Calculated properties

formula; symmetry; functional; Tc for a Coulomb pseudopotential of 0.10 with 4f moments neglected [K]; Tc for a Coulomb pseudopotential of 0.16 with 4f moments neglected [K]
Cd3 Tb1; No. 194; r2SCAN; 0.44; 0.00
Pd1 Sb2 Sm1; No. 129; r2SCAN; 4.6; 2.7